Calculated properties

compound  space group  measured  method  remark  result
La2FeSbO7  Imma  -  r2SCAN+U  -  energy above hull (E_hull) 18 meV atom⁻¹; crystal density 6.36 g/cc; DFT+SOC formation energy -2.735 eV/atom
Tl2PdAs2Se6  P-3  -  r2SCAN+rVV10  -  energy above hull (E_hull) 19 meV atom⁻¹; atomization energy per atom 3.14 eV/atom; crystal density 6.60 g/cc; DFT+SOC formation energy -0.251 eV/atom
Rb2CoMnCl6  R-3m  -  r2SCAN+U  -  energy above hull (E_hull) 8 meV atom⁻¹; crystal density 3.32 g/cc
RbAgCoCl4  P2_1/m  -  r2SCAN+U+rVV10  -  energy above hull (E_hull) 39 meV atom⁻¹; crystal density 3.63 g/cc
AgScF5  Immm  -  r2SCAN meta-GGA  -  energy above hull (E_hull) 66 meV atom⁻¹; atomization energy per atom 4.55 eV/atom; crystal density 3.85 g/cc
Ca5NbN5  Cm  -  r2SCAN meta-GGA  -  energy above hull (E_hull) 18 meV atom⁻¹; atomization energy per atom 4.96 eV/atom; crystal density 3.36 g/cc
Ba2ThZrS6  P2_1/c  -  r2SCAN+rVV10  -  energy above hull (E_hull) 35 meV atom⁻¹; atomization energy per atom 5.79 eV/atom; crystal density 4.82 g/cc; DFT+SOC formation energy -2.263 eV/atom
K2SrBr4  Pbam  -  r2SCAN+rVV10  -  energy above hull (E_hull) 12 meV atom⁻¹; atomization energy per atom 3.56 eV/atom; crystal density 3.24 g/cc
Li2HgSI2  Cmc2_1  -  r2SCAN+rVV10  -  energy above hull (E_hull) 0.0 meV atom⁻¹; atomization energy per atom 2.66 eV/atom; crystal density 4.72 g/cc; DFT+SOC formation energy -0.988 eV/atom
SrNb2O6  P-31m  SrNb2O6 (monoclinic, P21/c): density 5.11 g/cm³ (298 K)  r2SCAN meta-GGA  -  energy above hull (E_hull) 34 meV atom⁻¹; atomization energy per atom 6.62 eV/atom; crystal density 4.73 g/cc
Nb2OTe4Cl10  P-1  -  r2SCAN+rVV10  -  energy above hull (E_hull) 0.0 meV atom⁻¹; atomization energy per atom 3.59 eV/atom; crystal density 3.81 g/cc; DFT+SOC formation energy -1.269 eV/atom
Na6CrCl8  I4/mmm  -  r2SCAN+U  -  energy above hull (E_hull) 2 meV atom⁻¹; crystal density 2.27 g/cc
KLiNbBr6  C2/c  -  r2SCAN+rVV10  -  energy above hull (E_hull) 47 meV atom⁻¹; atomization energy per atom 3.40 eV/atom; crystal density 3.65 g/cc
HoBi2O4I  P4/mmm  -  r2SCAN meta-GGA  4f levels left out  energy above hull (E_hull) 0.0 meV atom⁻¹; crystal density 8.75 g/cc; DFT+SOC formation energy -2.018 eV/atom
Li8NpTe6  R-3  -  r2SCAN+rVV10  -  energy above hull (E_hull) 43 meV atom⁻¹; atomization energy per atom 3.33 eV/atom; crystal density 4.71 g/cc; DFT+SOC formation energy -1.133 eV/atom
Fr2ZnF4  I4/mmm  -  r2SCAN meta-GGA  -  energy above hull (E_hull) 0.0 meV atom⁻¹; crystal density 6.98 g/cc; DFT+SOC formation energy -2.778 eV/atom
Ba2CaGa2As4  C2/m  -  r2SCAN+rVV10  -  energy above hull (E_hull) 6 meV atom⁻¹; atomization energy per atom 3.84 eV/atom; crystal density 5.22 g/cc
Sc6ReO12  R-3  -  r2SCAN meta-GGA  -  energy above hull (E_hull) 14 meV atom⁻¹; atomization energy per atom 6.87 eV/atom; crystal density 5.01 g/cc; DFT+SOC formation energy -3.401 eV/atom
AgWO4  P2/c  -  r2SCAN meta-GGA  -  energy above hull (E_hull) 44 meV atom⁻¹; atomization energy per atom 5.26 eV/atom; crystal density 7.82 g/cc; DFT+SOC formation energy -1.550 eV/atom
Cs3TbY2S6  C2/m  -  r2SCAN+rVV10  4f levels left out  energy above hull (E_hull) 3 meV atom⁻¹; crystal density 4.47 g/cc
C16H16N6O12  P-1  -  r2SCAN+rVV10  -  energy above hull (E_hull) 425 meV atom⁻¹; atomization energy per atom 4.77 eV/atom; crystal density 1.67 g/cc
BiAmV2O8  I-4m2  -  r2SCAN meta-GGA  -  energy above hull (E_hull) 1 meV atom⁻¹; atomization energy per atom 5.61 eV/atom; crystal density 6.60 g/cc; DFT+SOC formation energy -2.528 eV/atom
CaV(CO3)2  R-3  -  r2SCAN+U  -  energy above hull (E_hull) 15 meV atom⁻¹; crystal density 3.19 g/cc
Rb2NaZn2F7  I4/mmm  -  r2SCAN meta-GGA  -  energy above hull (E_hull) 51 meV atom⁻¹; atomization energy per atom 3.76 eV/atom; crystal density 4.27 g/cc